Computed values

At the HISS level, Ge₄HfTa₂V₄Zr (I4mm, #107) shows a unit cell volume of 374.3 Å³ and a number of formula units Z of 2.